Eu2ZnO2BrCl (I4mm, #107) by r2SCAN shifted to the HSE06 gap -> calculated onset above band gap 0.23 eV, onset of direct absorption at 10 per μm 3.46 eV, direct absorption at 589 nm 0.00 per μm, efficiency of an ideal solar cell 0.5 μm thick by direct absorption 11.3 %
Li3U2PuS6 (C2/m) by DFT (r2SCAN) -> resistivity times mean free path along worst axis 254 ×10⁻¹⁶ Ω m², spin polarisation of current 100 %